Computed values

hexagonal MnNiGe (P63/mmc), (11-20) surface, 6.1 Å film | GGA-PBE | surface energy: 1.45 J/m²
cubic RuSi31 (111) (I-43m, #217) | r²SCAN (remark: may be polar) | surface energy: 1.61 J/m²
hexagonal PdSrLi (11-20) (P63/mmc, #194), alt. termination | r²SCAN | surface energy: 0.65 J/m²
In2SiS (R3m), (11-20) surface, 8.5 Å film | LDA | surface energy: 0.50 J/m²
4H-Cu (0001) (P63/mmc, #194), 6.2 Å thick layer | LDA (VWN) (remark: doubtful: it includes the strain energy of another functional's geometry) | surface energy: 1.82 J/m² [measured: Cu (phase not stated): mean surface energy 1.72 J/m² (at the melting point)]
B2 AlIr (110) (Pm-3m, #221), 12.7 Å thick layer | PET-MAD-S 1.6 (machine-learned potential) | surface energy: 2.20 J/m²
monoclinic NiCoGeSi (100) (P21, #4), 9.2 Å thick layer | GGA-PBE | surface energy: 1.13 J/m²
ferroelectric orthorhombic ZrO2 (100), 5.3 Å thick layer | SevenNet-0+D3(BJ) (machine-learned potential) (remark: doubtful: the cells may differ in a second way, such as a distortion that only some of them made, so their differences needn't come from the stated change) | surface energy: 1.31 J/m² [measured: ZrO2 (monoclinic, P21/c): mean surface energy 2.9 J/m² (surface enthalpy, hydrated surface, averaged over facets, calorimetry on nanoparticles)]
cubic Ni4YbCa (111) (F-43m, #216) | r²SCAN+rVV10 | surface energy: 1.57 J/m²
trigonal AlBNP (11-20) (P3m1, #156), 11.1 Å thick layer | MS2 (remark: doubtful: it includes the strain energy of another functional's geometry) | surface energy: 1.40 J/m²
tetragonal NiCoFe2 (100) (I-4m2, #119), 3.5 Å thick layer | MEAM (force field) | surface energy: 2.19 J/m²
breithauptite (NiSb) (P63/mmc), (11-20) surface, 7.8 Å film | GGA-PBEsol | surface energy: 1.13 J/m²
rhombohedral Ba2SbH (10-11) (R-3m, #166) | r²SCAN+rVV10 (remark: perhaps lowered by a distortion) | surface energy: 0.41 J/m²
Cs2Cd2O3 (C2/m), (001) surface | r²SCAN+rVV10 | surface energy: 0.28 J/m²
tetragonal Ga2InSb3 (100) (I-4m2, #119), 4.4 Å thick layer | PBEsol+D3(BJ) (remark: doubtful: it includes the strain energy of another functional's geometry) | surface energy: 0.66 J/m²
Mo (Im-3m), (110) surface, 11.2 Å film | GGA-PBEsol (remark: doubtful: it includes the strain energy of another functional's geometry) | surface energy: 3.15 J/m² [measured: Mo (Im-3m): mean surface energy 1.96 J/m² (solid at melting point)]
monoclinic NbYO4 (100) (P21, #4), 5.1 Å thick layer | GGA-PBE (remark: doubtful: it includes the strain energy of another functional's geometry) | surface energy: 0.87 J/m²
monoclinic Ga2BaSiTe6 (110) (C2/c, #15) | r²SCAN+rVV10 | surface energy: 0.24 J/m²
orthorhombic PdLaGe2 (110) (Cmcm, #63) | r²SCAN | surface energy: 1.11 J/m²
orthorhombic PtPdSi2 (100) (Pmn21, #31), 7.2 Å thick layer | MACE-MPA-0 (machine-learned potential) | surface energy: 1.43 J/m²
hexagonal Ir2Ba (0001) (P6/mmm, #191) | GGA-PBE | surface energy: 0.87 J/m²
dhcp Al (P63/mmc), (0001) surface, 7.1 Å film | GGA-PBE | surface energy: 0.79 J/m² [measured: Al (Fm-3m): mean surface energy 0.98 J/m² (solid-vapor surface)]
Ba3TiTe5 (Imm2), (011) surface | r²SCAN+rVV10 | surface energy: 0.47 J/m²
Ag (Fm-3m), (111) surface | r²SCAN | surface energy: 0.91 J/m² [measured: Ag (Fm-3m): mean surface energy 1.14 J/m² (crystal-vapor)]
hexagonal NiBa2Si3 (11-20) (P-62m, #189), spin-restricted | r²SCAN (remark: perhaps lowered by a distortion) | surface energy: 0.81 J/m²
marcasite-type RuSb2 (Pnnm), (110) surface | GGA-PBE | surface energy: 1.09 J/m²
defect chalcopyrite ZnGa2Te4 (I-4), (101) surface, another cut | r²SCAN | surface energy: 0.43 J/m²
rhombohedral ZnSiN2 (11-20) (R-3m, #166), 7.1 Å thick layer | GGA-PBEsol | surface energy: 2.35 J/m²
trigonal NiCo2 (0001) (P-3m1, #164), 6.0 Å thick layer | LDA (remark: doubtful: it includes the strain energy of another functional's geometry) | surface energy: 2.93 J/m²
cubic PdYPo (110) (F-43m, #216) | r²SCAN+rVV10 | surface energy: 0.65 J/m²
tetragonal Ir2CsP2 (001) (I4/mmm, #139) | r²SCAN | surface energy: 0.34 J/m²
BaY2Au3Ge3 (P3m1), (0001) surface | GGA-PBE | surface energy: 0.71 J/m²